We ran DFT (PBE) on hexagonal TaVN2 in P-6m2 and found that its softest optical mode frequency at q = 0 (negative if unstable) is 169.1 cm-1.
When trigonal LuAgTe2 in P3m1 is calculated with DFT (r2SCAN), the crystallographic density Dx is 7.19 g/cm3, the energy relative to competing phases is 26 meV atom⁻¹ and the E_coh per atom is 3.91 eV per atom. As measured, LuAgTe2 (P3m1) has a density of 8.06 g/cm³ (trigonal, CuScS2 type, X-ray).